{"formula": "Ni2MnFe", "sg": "#25", "xc": "MACE-MPA-0 (machine-learned potential)", "conventional cell volume (12 atoms) [Å³]": 139.4, "volume per atom [Å³]": 11.62}